DFT results

InMg₃C (Pm3̄m, no. 221) was studied in PBEsol, where its incompressibility equals 65 GPa. scheelite SrWO4 (I41/a) was studied in PET-OMAD-S (machine-learned potential), where its incompressibility equals 70 GPa. Experimentally, it has a bulk modulus of 64 GPa. Within PBEsol, InBPSb (R3m, no. 160) ((0001) plane strained biaxially by -1.5%) is found to have an incompressibility of 85 GPa. Within PBE, ScPt2Al (Fm-3m) is found to have an incompressibility of 155 GPa.